First-principles data

formula	symmetry	method	result
Ca2Rh intermetallic	#12	r²SCAN	states at the Fermi level per eV per atom of its element (Ca 3d) 0.29; states at the Fermi level per eV per atom of its element (Rh 4d) 0.32
SmFeSi (samarium iron silicide)	#129	r²SCAN	states at the Fermi level per eV per atom of its element (Sm 5d) 0.90; states at the Fermi level per eV per atom of its element (Fe 3d) 0.83; states at the Fermi level per eV per atom of its element (Si 3p) 0.13
TaMnGe (tantalum manganese germanide)	#189	r²SCAN	states at the Fermi level per eV per atom of its element (Ta 5d) 0.43; states at the Fermi level per eV per atom of its element (Mn 3d) 0.62; states at the Fermi level per eV per atom of its element (Ge 4s) 0.007; states at the Fermi level per eV per atom of its element (Ge 4p) 0.082
La3Pd4Ge4	Immm	r²SCAN	states at the Fermi level per eV per atom of its element (La 5d) 0.86; states at the Fermi level per eV per atom of its element (La 4f) 0.091; states at the Fermi level per eV per atom of its element (Pd 4d) 0.30; states at the Fermi level per eV per atom of its element (Ge 4s) 0.024; states at the Fermi level per eV per atom of its element (Ge 4p) 0.58